Simulation summary

Formula, Symmetry, Theory, Reflectance (450 nm) [%], Reflectance (550 nm) [%], Reflectance (633 nm) [%], Reflectance (650 nm) [%]
Sc₁₆O₁₅, R-3m, DFT (r2SCAN), 72, 80, 87, 87
Sc2CoAl3, P63/mmc, DFT (r2SCAN), 52, 57, 59, 58
La₃SbAs₂, Immm, r2SCAN+rVV10, 35, 33, 34, 35
BaMg₂CoGa, P4/mmm, DFT (r2SCAN), 50, 45, 47, 47
Y₅Mg, P4/mmm, DFT (r2SCAN), 49, 50, 50, 51
ordered SrPd₂Ge₀.₅Si₁.₅, P-4m2, DFT (r2SCAN), 54, 67, 72, 73
Ti₃VRh₁₂, P4/mmm, DFT (r2SCAN), 71, 69, 67, 67
Cu6AlGe, Pmm2, DFT (r2SCAN), 59, 43, 66, 71
Y₃InN₂, P6₃/mmc, DFT (r2SCAN), 25, 45, 55, 55
LaScZn2Al2, P-3m1, DFT (r2SCAN), 47, 52, 52, 52
Sc4AuC3, P63/mmc, DFT (r2SCAN), 51, 63, 61, 60
CaCu₂AgAs₂, P-3m1, DFT (r2SCAN), 39, 35, 31, 31
Ni4RhAl5, P4/mmm, DFT (r2SCAN), 43, 36, 42, 46
Ca₂LaAg₉, R-3m, DFT (r2SCAN), 59, 74, 76, 76
Y5Mo2C7, Cmmm, DFT (r2SCAN), 41, 43, 41, 40
Mg2RhIr, Fm-3m, DFT (r2SCAN), 49, 57, 65, 67